YZr₂O₅Cl in No. 164
functional: r2SCAN+rVV10
total magnetic moment per formula unit: 0.00 μB

CuAl₇Ta₁₆O₄₈ in No. 65
functional: DFT-r2SCAN
total magnetic moment per formula unit: 0.00 μB

vanadium(IV) telluride in No. 164
functional: v2-sregTM
remark: other calculations of this phase find no net moment
total magnetic moment per formula unit: 1.20 μB

NaLi₃Ca₂Zr₂F₁₆ in No. 81
functional: DFT-HSE06
total magnetic moment per formula unit: 0.00 μB